First-principles data

## Mg5Pt4Ga [P4/mmm, #123]
r²SCAN results
free-carrier plasma energy without interband screening: 6.56 eV
unscreened plasma energy (minimum over polarisation directions): 6.18 eV
lowest volume plasmon energy Ep: 15.06 eV
Q_LSP (−ε′/ε″) at 633 nm: 1.3
solar absorptance of an opaque sample: 22 %
luminous transmittance T_lum for a 10 nm thin film: 27 %

## TaAlB [Cmcm]
r²SCAN results
free-carrier plasma energy without interband screening: 5.13 eV
unscreened plasma energy (minimum over polarisation directions): 3.03 eV
lowest volume plasmon energy Ep: 21.02 eV
solar absorptance of an opaque sample: 49 %
luminous transmittance T_lum for a 10 nm thin film: 29 %
width of the hyperbolic region: 0.06 eV

## pyrochlore Ca2Ir2O7
r²SCAN results
free-carrier plasma energy without interband screening: 2.28 eV
lowest volume plasmon energy Ep: 2.01 eV
mean ε2 over 800–2500 nm (interband only, no Drude term): 20

## La3Ni2PtZn3 [P-62m, #189]
r²SCAN results
free-carrier plasma energy without interband screening: 3.67 eV
unscreened plasma energy (minimum over polarisation directions): 3.32 eV
lowest volume plasmon energy Ep: 11.85 eV
Q_LSP (−ε′/ε″) at 633 nm: 0.23
solar absorptance of an opaque sample: 37 %
luminous transmittance T_lum for a 10 nm thin film: 27 %